Compound, Space group, Functional, Remark, Bulk modulus divided by modulus of rigidity, Longitudinal sound velocity vL [km s⁻¹], Shear wave velocity [km s⁻¹], Mean acoustic wave velocity [km s⁻¹], Debye temp. [K], Minimal lattice thermal conductivity (k_min) [W m-1 K-1]
triclinic Ni2FeGeO6, P1, r²SCAN+U, -, 2.28, 7.57, 3.99, 4.46, 624, 1.9
triclinic C8H18BBr2NO2, P-1, r²SCAN+rVV10, -, 1.87, 3.06, 1.71, 1.90, 267, 0.80
cubic Ba8Y3Pt4O18, Pm-3m, r²SCAN, "metallic, and in good metals electrons carry most of the heat", 2.30, 4.96, 2.60, 2.91, 331, 0.83
orthorhombic Sc2TiRh3, Cmmm, r²SCAN, "metallic, and in good metals electrons carry most of the heat", 5.99, 5.01, 1.85, 2.10, 248, 0.76
monoclinic Zr2PdGa3, Cm, r²SCAN, "metallic, and in good metals electrons carry most of the heat", 2.06, 5.24, 2.84, 3.17, 364, 0.90
hexagonal DyTa7O19, P-6c2, r²SCAN, -, 3.49, 5.68, 2.59, 2.92, 376, 1.1
cubic Y2Fe2O7, Fd-3m, r²SCAN+U, "metallic, and in good metals electrons carry most of the heat", 2.64, 7.29, 3.66, 4.10, 542, 1.6
MnRhTiS4, Cm, r²SCAN, "metallic, and in good metals electrons carry most of the heat", 1.98, 5.35, 2.94, 3.27, 377, 0.94